According to r2SCAN+rVV10, C9H14N3O10S3Sm (P-1) (remark: 4f levels left out) has an energy above the convex hull of 144 meV/atom and a ρ_calc of 2.32 g/cm3.

At the r2SCAN+rVV10 level, tetragonal SO2F2 (P41212, No. 92) shows an avg. Bader vol. (S) of 3.7 Å3, an avg. Bader vol. (O) of 18.0 Å3 and an avg. Bader vol. (F) of 15.1 Å3.